DFT results

compound & space group & system & theory & remark & result \\
\hline
Eu$_3$Zr(PO$_4$)$_4$ & Cm & - & r2SCAN & - & electrons per atom (filled shells, Eu 5d) 1.0; band centre from the Fermi level (filled shells, Eu 5d) -5.36 eV; electrons per atom (filled shells, Eu 4f) 6.4; band centre from the Fermi level (filled shells, Eu 4f) -0.83 eV; electrons per atom (filled shells, Zr 4d) 1.7; band centre from the Fermi level (filled shells, Zr 4d) -5.93 eV \\
half-Heusler HoPtSb & - & electrons & r2SCAN + spin-orbit coupling & The undoped crystal's own electrons and holes change the coefficient by 10 μV/K or more up to 10¹⁸ per cm³ at 600 K and up to 10¹⁹ at 900 K, and the second set's often at heavier doping and lower temperature too. Those values hang on the gap, and on giving electrons and holes the same relaxation time. In the DFT code and without spin-orbit coupling, HSE06 gives these bands a gap of 0.74 eV & Seebeck coefficient at 600 K (doping 1e+18 per cm³) -137 μV/K; Seebeck coefficient at 600 K (doping 1e+19 per cm³) -218 μV/K; Seebeck coefficient at 600 K (doping 1e+20 per cm³) -219 μV/K; Seebeck coefficient at 600 K (doping 1e+21 per cm³) -126 μV/K \\
C$_{18}$H$_{24}$Br$_4$I$_2$S$_8$ & C2/m & - & HSE06 & - & calculated least direct gap 1.02 eV; calculated band gap with spin-orbit coupling 0.90 eV; calculated least direct gap with spin-orbit coupling 1.01 eV \\
NaCuGa$_2$O$_4$ & P$\bar{6}$m2 & - & PBEsol & - & lowest optical phonon at the zone centre (negative if imaginary) -133.8 cm⁻¹ \\
P63mc BeO(10-10) on P42/mnm MnO2(101) & - & - & r2SCAN+rVV10 with HSE06 band edges & - & valence offset (film less substrate) -0.57 eV; conduction offset (film less substrate) 7.25 eV \\
Nb$_4$VRh$_5$ & P4/mmm & - & r2SCAN & - & elastic constant (C11) 394 GPa; elastic constant (C12) 127 GPa; elastic constant (C13) 178 GPa; elastic constant (C33) 383 GPa; elastic constant (C44) 110 GPa; elastic constant (C66) 36.8 GPa \\
CsK$_2$Mn(PO$_4$)$_2$ & C2/m & - & r2SCAN+U & - & hole mass (at 12° from the normal to the bc plane) 7.6 m_e; hole mass (along b) 14 m_e; hole mass (at 12° from c) 19 m_e \\
In(101) deposited on CeO$_2$(111) & - & - & r2SCAN+rVV10 with HSE06 band edges & this method failed a lab check: a barrier's change between two metals on one substrate & electron barrier 0.765 eV; hole barrier 2.71 eV \\
Ba2Au4InSi3 & P-4m2 & - & r2SCAN & - & colour CIELAB (L*) 78; colour CIELAB (a*) -1; colour CIELAB (b*) 6; colour CIELAB (C*) 7 \\
HfN(100) grown on Ni$_2$B(101) & - & - & r2SCAN+rVV10 & - & work of separation 3.69 J/m²; shortest distance across 1.99 Å; contact potential -2.78 eV \\
Cu$_2$MgSiSeS$_3$ & Cm & evaluated at temperature T = 600 K & r2SCAN & - & frequency below which heat is carried in 100 nm grains (50%) 45 cm-1; frequency below which heat is carried in 100 nm grains (90%) 133 cm-1 \\
RbLi(NH2)2 & Pnma & - & r2SCAN+rVV10 and r2SCAN & - & electron Frohlich coupling 3.12; electron polaron binding 131 meV; electron polaron mass 0.93 m_e; hole Frohlich coupling 7.79; mean longitudinal polar phonon 40 meV \\
CsK$_2$I$_3$ & I4/mmm & - & PET-OMat-S (machine-learned potential) & - & volume 51.8 Å³/atom \\
TiIn$_4$N$_5$ & I$\bar{4}$m2 & - & PBEsol & without LO-TO splitting & top optical phonon 570 cm-1 \\
CoFe(PO$_4$)$_2$ & P1 & - & r2SCAN+U & - & energy above hull 68 meV/atom; density 3.59 g/cm³ \\
TmNi2SbO6 & #146 & - & r2SCAN+U shifted to the HSE06 gap & 4f levels left out & onset of direct absorption at 1 per μm 4.73 eV; calculated onset above band gap 0.50 eV; onset of direct absorption at 10 per μm 5.02 eV; direct absorption at 589 nm 0.00 per μm; efficiency of an ideal solar cell 0.5 μm thick by direct absorption 0.0 % \\
C$_{22}$H$_{34}$CoN$_2$O$_{20}$Zn & P$\bar{1}$ & - & r2SCAN+U+rVV10 shifted to the HSE06 gap & - & refractive index at long wavelengths 1.69; electronic permittivity 2.84; refractive index at 589 nm 1.72; birefringence at long wavelengths 0.268; birefringence at 589 nm 0.300; Abbe number 28 \\
InGaZnO$_4$ & P2/m & Si atom occupying a Ga lattice site paired with a Zn-site vacancy, compositionally ordered alloy & HSE06 & the host may rearrange around v_Zn(0) & binding energy (positive if they attract) (between neutral defects) 2.48 eV \\
Ba4TeSeI2 & #10 & - & r2SCAN+rVV10 & - & vibrational free energy (50 K) 14 meV/atom; vibrational free energy (100 K) 5 meV/atom; vibrational free energy (200 K) -29 meV/atom; vibrational free energy (298 K) -74 meV/atom; vibrational free energy (600 K) -259 meV/atom; vibrational free energy (1000 K) -564 meV/atom \\
CrAsSe4 & C2/m & at 600 K & r2SCAN+rVV10 & - & median free path (heat carriers) 12 nm; median speed (heat carriers) 2.2 km/s; median lifetime (heat carriers) 4.8 ps \\
TiPtNiZn & I-4m2 & -0.75% uniaxial strain along [100] & PBEsol & without LO-TO splitting & top optical phonon 281 cm-1 \\
Sr$_2$Au$_4$Al$_3$Sn & P$\bar{4}$m2 & - & r2SCAN & - & unscreened plasma energy of free electrons 4.80 eV; least unscreened plasma energy over polarisations 2.18 eV; lowest plasmon 11.75 eV; plasmonic quality −ε1/ε2 at 633 nm 0.87; sunlight absorbed by an opaque piece 30 %; daylight through a 10 nm film 29 % \\
Rh$_2$MnIn & P4/mmm & - & r2SCAN & - & absorption of a small sphere in water (400 to 700 nm) 15 μm²/μm³; absorption of a small sphere in water (700 to 1350 nm) 6.3 μm²/μm³ \\
Cs$_4$SnPbSb$_4$ & I222 & - & mBEEF & - & volume 49.9 Å³/atom \\
Sr$_5$As$_2$OSe & Cmc2$_1$ & evaluated at temperature T = 300 K & r2SCAN+rVV10 & - & lattice thermal conductivity 1.3 W/(m K); isotopically pure lattice thermal conductivity 1.3 W/(m K); lattice thermal conductivity in 100 nm grains 1.1 W/(m K); lattice thermal diffusivity 0.93 mm²/s; isochoric heat capacity 1.39 MJ/(m³ K); heat capacity weighted anharmonic linewidth percent of frequency 2.3 \\
NbGe & Cmcm & - & r2SCAN & - & calculated band gap 0.00 eV \\
BiAl2Te4 & #126 & - & r2SCAN+rVV10 & - & vibrational free energy (50 K) 25 meV/atom; vibrational free energy (100 K) 19 meV/atom; vibrational free energy (200 K) -8 meV/atom; vibrational free energy (298 K) -46 meV/atom; vibrational free energy (600 K) -204 meV/atom; vibrational free energy (1000 K) -473 meV/atom \\
CoSb$_2$F$_{12}$ & P$\bar{1}$ & - & r2SCAN+U+rVV10 & - & electron mass within layers 0.75 m_e; electron density of states mass 0.75 m_e; effective density of conduction states at 300 K 1.6e+19 per cm³; distance to the next conduction band of its spin 0.32 eV; hole mass within layers 39 m_e; hole density of states mass 23 m_e \\
Co$_5$Ge$_2$ & P6$_3$cm & - & r2SCAN & - & mean Bader charge (Co) 0.02 e; mean Bader charge (Ge) -0.06 e \\
Ba4Te3F2 & C2/m & - & r2SCAN+rVV10 & - & volume 33.6 Å³/atom \\
Ag$_2$FeAlO$_4$ & P$\bar{3}$m1 & - & r2SCAN+U & - & shear modulus 49.8 GPa; Young's modulus 135 GPa; Poisson ratio 0.36; density 6.42 g/cm³; hydrostatic bulk modulus 156 GPa; universal anisotropy index 7.4 \\
Zn$_2$Sc$_2$O$_5$ & R3m & - & DD-RSH-CAM with spin-orbit coupling & - & calculated band gap 5.60 eV \\